Calculated properties

P₄Se₃ (tetraphosphorus triselenide) (R3̄m, rhombohedral) | SCAN+rVV10 | unit cell volume (hexagonal axes): 436.0 Å³ | number of atoms in the cell: 21 | volume per atom: 20.76 Å³
Mo₆RuCo (Pm3̄, cubic) | optPBE-vdW | unit cell volume: 121.2 Å³ | number of atoms in the cell: 8
Ti3TaN (Pm-3m) | N12 | unit cell volume (5 atoms): 70.07 Å³ | volume per atom: 14.01 Å³
AgBSe₂ (I4̄2d, tetragonal) | r2SCAN | unit cell volume: 305.8 Å³ | number of formula units Z: 4
InAlPAs (P3m1) | PET-OMAD-S+D3(BJ) (machine-learned potential) | unit cell volume: 93.50 Å³ | number of atoms in the cell: 4
pyrite-type platinum diphosphide | rev-vdW-DF2 | unit cell volume (12 atoms): 190.3 Å³
K₂AuAt (P2₁/m, monoclinic) | r2SCAN+rVV10 | unit cell volume: 302.9 Å³ | number of formula units Z: 2
ZrMo₅N₆ (C2/m, monoclinic) | PET-OMAD-S (machine-learned potential) | unit cell volume: 243.3 Å³ | number of formula units Z: 2